Q: What does HSE06 give for Y2GeSe in R-3m?
A: The calculated E_gap is 0.00 eV.

Q: What does r2SCAN+rVV10 shifted to the HSE06 gap give for C8H4F6N4Zn in P64?
A: The refractive index n (λ → ∞) is 1.60, the high-frequency dielectric constant is 2.56, the refractive index at 589 nm is 1.62, the long-wavelength birefringence is 0.007, the Δn(589 nm) is 0.010 and the Abbe coefficient is 37.

Task: estimate the r²SCAN result for Sc2TiNbN4 in P2/m.
Answer: ρλ along the worst axis 12.8 ×10⁻¹⁶ Ω m²

Q: What does r2SCAN+rVV10 give for CaTe2 in Pa-3?
A: The total magnetic moment per atom is 0.00 μB per atom.

In experiments on unstrained Cu3N (anti-ReO3, Pm-3m), the optical gap is 1.92 eV (UV-vis absorption).
Q: What does HSE06 give for cubic copper(I) nitride (shear strain of +5.4% between the [001] and [110] directions)?
A: The calculated E_gap is 0.81 eV.

Q: What does r²SCAN give for Ta4Al5 in I4/mmm?
A: The reflectance at 450 nm is 49 %, the reflectance at 550 nm is 46 %, the reflectance at 633 nm is 50 % and the reflectance at 650 nm is 52 %.

Q: What does r2SCAN + SOC give for YbGa5 in I4/mmm (remark: The undoped crystal's own electrons and holes change the coefficient by 10 μV/K or more up to 10²¹ per cm³ at 300 K, up to 10²¹ at 600 K and up to 10²¹ at 900 K, and the second set's often at heavier doping and lower temperature too. Those values, of which some even have their sign reversed, hang on the overlap, and on giving electrons and holes the same relaxation time. r2SCAN can close a real gap)?
A: The intrinsic carrier conc. (T = 300 K) is 3.3e+21 cm⁻³, the intrinsic carrier conc. (T = 600 K) is 3.4e+21 cm⁻³ and the intrinsic carrier conc. (T = 900 K) is 3.7e+21 cm⁻³.

Task: estimate the r²SCAN result for ordered In0.2Ga0.8As in Imm2 (remark: without LO-TO splitting).
Answer: ω_max(Γ) 265 cm-1

Q: What does r²SCAN give for the (001) surface plane of NiP (nickel monophosphide) in Pbca (NSP calculation)?
A: The WF is 5.19 eV.

Task: estimate the r²SCAN result for CrIr2 in Pnma.
Answer: average Bader volume of Cr 9.1 Å³ and average Bader volume of Ir 15.8 Å³

Q: What does r2SCAN+rVV10 give for K3Pb2PaS6 in C2/m (300 K)?
A: The 50% thermal conductivity accumulation frequency is 30 cm-1 and the 90% thermal conductivity accumulation frequency is 127 cm-1.

Task: estimate the r2SCAN+U result for MgCrF5 in C2/c.
Answer: calculated E_gap 3.07 eV

Task: estimate the r²SCAN result for CoPd7 in I4/mmm.
Answer: density of states within about 0.2 eV of the Fermi energy 1.084 states/eV per atom, spin polarization ratio near the Fermi energy -46.08 % and maximum local spin moment 2.365 μB

Q: What does r²SCAN give for Zr2ZnAl3 in P63/mmc?
A: The volume is 17.3 Å³ per atom.

Q: What does HSE06 give for CdSb2 in I4122 (-0.75% biaxial strain in the (110) plane)?
A: The calculated E_gap is 0.44 eV.

Task: estimate the r²SCAN result for ThCuSb in P-6m2.
Answer: Cu–Sb nearest-neighbor distance 2.51 angstrom and Th–Cu nearest-neighbor distance 3.30 angstrom

Q: What does r2SCAN+rVV10 give for CsTlSiTe3 in C2/m?
A: The Bader partial charge averaged over Cs sites is 0.78 e, the Bader partial charge averaged over Tl sites is 0.46 e, the Bader partial charge averaged over Si sites is 0.91 e and the Bader partial charge averaged over Te sites is -0.72 e.

Task: estimate the r²SCAN result for a dilute Si solute in Nb2C in P-3m1.
Answer: silicon heat of solution 1.52 eV, solution energy of Si referenced to its chemical potential at saturation 3.49 eV and misfit volume of Si 10.2 Å³

Task: estimate the HSE06 + SOC result for electrons in LaMg3Bi3 in R-3.
Answer: absolute Seebeck coefficient S(T = 600 K) at doping level N = 1e+18 cm⁻³ -158 uV/K, absolute Seebeck coefficient S(T = 600 K) at doping level N = 1e+19 cm⁻³ -462 uV/K, absolute Seebeck coefficient S(T = 600 K) at doping level N = 1e+20 cm⁻³ -283 uV/K and absolute Seebeck coefficient S(T = 600 K) at doping level N = 1e+21 cm⁻³ -90 uV/K

Task: estimate the SevenNet-l3i5 (machine-learned potential) result for wurtzite CdO in P63mc (started as Cmc21).
Answer: Hill-averaged shear modulus GH 19.80 GPa, VRH Young's modulus 55.66 GPa, single-crystal elastic constant C11 131.9 GPa, single-crystal elastic constant C12 91.86 GPa, single-crystal elastic constant C13 83.40 GPa and single-crystal elastic constant C33 113.0 GPa

Task: estimate the HSEsol result for Fe2Ir3 in C2/m (up-up-down spin configuration).
Answer: density of states within about 0.4 eV of the Fermi energy 0.548 states/eV per atom, spin polarization ratio near the Fermi energy -5.48 % and maximum local spin moment 3.437 μB

Q: What does r2SCAN+rVV10 with HSE06 band edges give for the Pm-3m YMg(100)/Fm-3m CaO(100) interface (remark: this method failed a lab check: a barrier's change between two metals on one substrate)?
A: The φBn is 0.330 eV and the φBp is 4.98 eV.

Task: estimate the r²SCAN result for Cr4SnSe8 in F-43m (remark: metallic, and in good metals electrons carry most of the heat).
Answer: ratio of bulk modulus to shear modulus 2.13, P-wave velocity VP 3.99 km s⁻¹, sound velocity vT (shear mode) 2.15 km s⁻¹, average elastic wave velocity vm 2.40 km s⁻¹, TD 250 K and glass limit of κ_lat 0.56 W/mK

Task: estimate the HSE06+D3(BJ) result for C8H6Se2 in P21/c (remark: without LO-TO splitting).
Answer: ω_max(Γ) 3260 cm-1